Compound, Space group, Method, Result
Pt2Ag, #10, DFT-PBEsol, volume of the unit cell 92.49 Å³; number of formula units Z 2
Al2AsP, P-4m2, DFT-r2SCAN, volume of the unit cell (4 atoms) 86.72 Å³
CoTiF6, Fm-3m, MACE-MPA-0 (machine-learned potential), volume of the unit cell 487.6 Å³; number of formula units Z 4
InCu, #51, SevenNet-l3i5 (machine-learned potential), volume of the unit cell (Z = 2) 71.33 Å³
CaCu2In9, I41/amd, DFT-r2SCAN, volume of the unit cell 1167 Å³; number of formula units Z 4
fluorite-type CoSi2, #225, DFT-PBEsol, volume of the unit cell (12 atoms) 150.0 Å³
ordered Sn0.375Si0.625, #6, DFT-PBE, volume of the unit cell 206.7 Å³; number of atoms in the cell 8
TaVC2, #123, optB88-vdW, volume of the unit cell (4 atoms) 41.05 Å³